First-principles data

Task: estimate the r2SCAN+U+rVV10 result for Cr2XeF10 (space group P-1, No. 2).
Answer: conventional cell volume (Z = 4) 754.0 Å³

Task: estimate the DFT (PBE) result for Cs4CaPbSn2Br12 (space group I4/mmm).
Answer: volume of the conventional unit cell (40 atoms) 1639 Å³ and volume per atom 40.99 Å³

Q: What does PET-OMat-S (machine-learned potential) give for NaLiNb2O6 (space group R3)?
A: The volume of the conventional unit cell (hexagonal axes) is 377.3 Å³ and the number of formula units Z is 3.

Task: estimate the DFT (PBEsol) result for CaAl2Si2-type Mg2BaAs2.
Answer: cell volume V (Z = 1) 132.1 Å³

Q: What does DFT (PBE) give for cubic SnTe?
A: The cell volume (Z = 4) is 262.6 Å³.

Task: estimate the r2SCAN+rVV10 result for SnClF2 (space group Cm, No. 8).
Answer: cell volume V 300.8 Å³ and number of formula units Z 4

Q: What does DFT (r2SCAN) give for CrNi6Ga (space group P4/mmm)?
A: The volume of the unit cell (Z = 1) is 87.76 Å³ and the volume per atom is 10.97 Å³.

Q: What does DFT (r2SCAN) give for ZnCN2 (space group R3m, No. 160)?
A: The volume of the unit cell (hexagonal axes) is 147.0 Å³ and the number of atoms in the cell is 12.

Task: estimate the DFT (r2SCAN) result for Li8Ca3MgF16 (space group P4mm).
Answer: unit cell volume 571.2 Å³, number of atoms in the cell 56 and volume per atom 10.20 Å³

Task: estimate the DFT (r2SCAN) result for Pt3BaSb2 (space group P-3m1, No. 164).
Answer: unit cell volume (6 atoms) 138.7 Å³

Q: What does DFT (r2SCAN) give for AlMo2C (space group R3m, No. 160)?
A: The volume of the conventional unit cell (hexagonal axes) is 158.4 Å³ and the number of atoms in the cell is 12.

Task: estimate the DFT (r2SCAN) result for Sc2Pd3Au4 (space group C2/m).
Answer: volume of the unit cell 303.7 Å³ and number of formula units Z 2